Computed values

| Compound | Space group | Case | Method | Remark | Result |
|---|---|---|---|---|---|
| YIn2Al | P4/mmm, tetragonal | - | DFT (r2SCAN) | - | hyperbolic spectral bandwidth Δ(ħω) 0.00 eV; average interband ε₂ between 800 and 2500 nm 24 |
| MgNiNpO6 | C2/c, monoclinic | - | r2SCAN+U | - | EFG V_zz (Mg) 0.88 ×10²¹ V/m²; EFG asymmetry parameter η at the Mg site 0.19; unsigned quadrupole coupling constant (QCC) of Mg 4.24 MHz; highest NQR transition frequency for Mg 1.26 MHz; EFG V_zz (Ni) -4.62 ×10²¹ V/m²; EFG asymmetry parameter η at the Ni site 0.06 |
| BaAs2P | C2/m, monoclinic | valence-band holes | r2SCAN+SOC | The undoped crystal's own electrons and holes change the coefficient by 10 μV/K or more up to 10¹⁸ per cm³ at 600 K and up to 10¹⁹ at 900 K, and the second set's often at heavier doping and lower temperature too. Those values, of which some even have their sign reversed, hang on the gap, and on giving electrons and holes the same relaxation time. r2SCAN usually makes a gap too narrow. HSE06 gives these bands a gap of 0.91 eV | Seebeck coefficient at 300 K and a carrier concentration of 1e+18 cm⁻³ 487 μV/K; Seebeck coefficient at 300 K and a carrier concentration of 1e+19 cm⁻³ 290 μV/K; Seebeck coefficient at 300 K and a carrier concentration of 1e+20 cm⁻³ 111 μV/K; Seebeck coefficient at 300 K and a carrier concentration of 1e+21 cm⁻³ 52 μV/K |
| VPtGe | P21/m, monoclinic | - | DFT (r2SCAN) | - | intraband plasma frequency 3.16 eV; r.m.s. Fermi speed 3.78 ×10⁵ m/s; figure of merit ρ_0λ 22.3 ×10⁻¹⁶ Ω m²; minimum plasma frequency 1.90 eV; Drude plasma energy (maximum over directions) 3.89 eV; resistivity–mean free path product along the best axis 16.5 ×10⁻¹⁶ Ω m² |
| RbV5Te8 | C2/m, monoclinic | - | r2SCAN+rVV10 | - | magnetic polarization J 0.31 T; spin polarization of the density of states at the Fermi level 92 % |
| AlPSeS3 | P1, triclinic | - | DFT (r2SCAN) | - | mean phonon frequency ⟨ω⟩ for Al atoms 317 cm^-1; mean phonon frequency ⟨ω⟩ for P atoms 397 cm^-1; mean phonon frequency ⟨ω⟩ for Se atoms 143 cm^-1; mean phonon frequency ⟨ω⟩ for S atoms 251 cm^-1 |
| YScZr2As4 | P2/m, monoclinic | - | DFT (r2SCAN) | - | ρ × λ (worst axis) 17.6 ×10⁻¹⁶ Ω m² |
| Sr3GdRhO6 | R-3c, rhombohedral | - | DFT (r2SCAN) | - | E_hull 0.0 meV per atom; cohesive energy 5.68 eV per atom; D_calc 6.51 g cm⁻³ |
| cubic CaZrF6 | - | - | DFT (r2SCAN) | - | D_calc 2.62 g cm⁻³; ΔE vs. competing phases 37 meV per atom; cohesive energy 5.72 eV per atom |
| Sr7Nb6O21(0001) surface | R-3, rhombohedral | terminated by Sr over 3 O | DFT (r2SCAN) | - | vacuum work function 2.32 eV |
| H2MnO2 | C2/m, monoclinic | -2% equibiaxial strain in (001) | rev-vdW-DF2 | - | net magnetic moment μ 0.00 μB per atom |
| BaAc2PtO5 | P4/mbm, tetragonal | - | r2SCAN shifted to the HSE06 gap+SOC | - | ordinary index n_o at 589 nm (E ⊥ c) 2.24; refractive index for 589 nm light polarised parallel to the c-axis 2.25 |
| RbBrCl4 | P-1, triclinic | - | r2SCAN+rVV10 | - | CBM effective mass 1.50 m_e |
| Ta4Ru5Ga | P4/mmm, tetragonal | - | DFT (r2SCAN) | - | ⟨q_Bader⟩(Ta) 1.25 e; ⟨q_Bader⟩(Ru) -1.08 e; ⟨q_Bader⟩(Ga) 0.43 e |
| Rb3AlO3 | C2/m, monoclinic | valence-band holes | r2SCAN+SOC | The holes are so heavy that they may hop rather than move in bands, which the calculation assumes | Seebeck coefficient at 600 K and a carrier concentration of 1e+18 cm⁻³ 841 μV/K; Seebeck coefficient at 600 K and a carrier concentration of 1e+19 cm⁻³ 643 μV/K; Seebeck coefficient at 600 K and a carrier concentration of 1e+20 cm⁻³ 445 μV/K; Seebeck coefficient at 600 K and a carrier concentration of 1e+21 cm⁻³ 248 μV/K |
| SbP4O12 | P21 | - | DFT (r2SCAN) | - | antimony site moment 0.15 Bohr magnetons |
| FeO | I-4m2, tetragonal | double counting: following, bands: pbesol, kelvin: 600, wavelength: 633 | PBEsol+DMFT at 600 K with no U on the anions, paramagnetic, from the conductivity under 0.5 eV | as a metal, which may be false | effective plasma frequency ω_p from the DMFT optical spectral weight below 0.5 eV 1.07 eV |
| Sc5CuSe6S2 | R3m, rhombohedral | - | DFT (r2SCAN) | - | computed smallest direct gap 1.182 eV |
| NbCd3 | Pm-3m, cubic | - | DFT (r2SCAN) | - | C44 67.04 GPa; ν_H 0.287; longitudinal wave speed c_L in a polycrystal 4.380 km/s; v_t (polycrystal) 2.396 km/s; Debye temperature from elastic constants 295.1 K |
| monoclinic Cu2SiS3 | - | free carriers (electrons) | r2SCAN+SOC | - | maximum S²σ/τ at 300 K 14 ×10¹⁰ W/(m K² s); maximum S²σ/τ at 600 K 33 ×10¹⁰ W/(m K² s); maximum S²σ/τ at 900 K 46 ×10¹⁰ W/(m K² s) |
| InGa5As3Sb3 | P3m1, trigonal | +2.4% equibiaxial strain in (0001), other strain components zero | DFT (PBEsol) | - | lowest zone-center optical phonon frequency (negative if imaginary) 30.19 cm^-1 |
| BaAu4Bi2 | I4/mmm, tetragonal | - | r2SCAN+rVV10 | - | CIE 1976 lightness 78; a* 2; color parameter b* -1; CIELAB chroma 2 |
| LiCe2HO3 | Immm, orthorhombic | - | DFT (r2SCAN) | - | ratio of bulk modulus to shear modulus 1.73; v_l 5.88 km/s; transverse wave speed c_T 3.36 km/s; v_m 3.73 km/s; Debye temperature 486 K; minimum lattice contribution to the thermal conductivity 1.3 W m⁻¹ K⁻¹ |
| NpMn2Si2 | I4/mmm, tetragonal | - | DFT (r2SCAN) | - | shear modulus μ 77.0 GPa; elastic modulus 178 GPa; Poisson's ratio 0.16; D_calc 7.89 g cm⁻³; modulus of hydrostatic compression 86.2 GPa; universal anisotropy index A^U 0.22 |
| Fm-3m Cu(110) on I41/a NbO2(100) | - | - | r2SCAN+rVV10 with HSE06 band edges | this method failed a lab check: a barrier's change between two metals on one substrate | n-type Schottky barrier 0.580 eV; p-type Schottky barrier 0.937 eV |
| CaCu2In | P4/mmm | - | GAM | without LO-TO splitting | highest phonon wavenumber at q = 0 (without LO–TO splitting) 230 cm^-1 |
| TlZnAlF6 | Imma, orthorhombic | - | DFT (r2SCAN) | - | EFG V_zz (Al) 1.23 ×10²¹ V/m²; EFG asymmetry parameter η at the Al site 0.05; unsigned quadrupole coupling constant (QCC) of Al 4.37 MHz; highest NQR transition frequency for Al 1.31 MHz |
| (SOF3)(AsF6) | Pnma | - | r2SCAN+rVV10 | - | n-type DOS effective mass 0.99 m_e; electron effective density of states (Nc) at 300 K 2.5e+19 cm⁻³; energy separation to the next conduction band 0.46 eV; valence-band hole effective mass 24 m_e; valence-band density-of-states effective mass 25 m_e; valence band effective density of states N_v at 300 K 3.2e+21 cm⁻³ |
| MnPdAuZn | I-4m2, tetragonal | - | r2SCAN+SOC | - | m_L(Au) with spins along the c direction 0.026 Bohr magnetons; orbital moment of Au for a-axis magnetisation 0.027 Bohr magnetons |
| BaSrFe4O7 | Cc | - | r2SCAN+U | - | D_calc 4.88 g cm⁻³; ΔE vs. competing phases 30 meV per atom |
| ScCu4Al | F-43m, cubic | - | DFT-LDA | - | D_calc 6.95 g cm⁻³; DOS at the Fermi level 0.16 per eV per atom |
| ZnSc2GeO6 | R3, rhombohedral | for T = 600 K | DFT (r2SCAN) | - | cubic-to-harmonic force ratio in percent at classical thermal displacements 21; Γ_4ph as a percentage of Γ_total for heat-carrying phonons 20; tunnelling contribution as a percentage of thermal conductivity 25 |